First-principles data

In₃SbS₆ in P2₁/m, #11; r2SCAN+rVV10; m*_DOS (electrons): 1.4 m₀; effective conduction band density of states (300 K): 4.1e+19 cm⁻³; gap to the next-higher conduction band: 0.00 eV; mh: 2.1 m₀; hole DOS effective mass: 3.4 m₀; effective DOS Nv (T = 300 K): 1.6e+20 cm⁻³